Computed values

crystal	method	remark	electronic dielectric constant ε_el	static relative permittivity
amorphous germanium-phosphorus-tellurium-selenium (10 at.% Ge, 5 at.% P, 7 at.% Te and 78 at.% Se)	r2SCAN+rVV10	a learned potential made the glass	7.95	12.1